First-principles data

Compound; Space group; Functional; Result
tetragonal CaUN2; I41/amd, #141; PBE; total magnetic moment 1.89 μB/formula unit
CoPd2H2; I4/mmm; PBE; net moment per formula unit 0.00 μB
hexagonal Tl2Nb3HS6; P63/mcm, #193; r²SCAN; magnetic moment per formula unit 0.00 μB
cubic Rb2NaCuCl6; Fm-3m, #225; r2SCAN+rVV10; magnetic moment 0.00 μB/formula unit
tetragonal MgCo2Al3; P4/mmm, #123; r²SCAN; net magnetic moment 1.40 μB per formula unit
orthorhombic Ir2PdGe; Pmc21, #26; r²SCAN; magnetic moment per formula unit 0.00 μB
monoclinic La2PtSi2; C2/m, #12; r²SCAN; magnetic moment 0.27 μB per formula unit
hexagonal SrGa2As2; P63/mmc, #194; r²SCAN; M_tot per f.u. 0.00 μ_B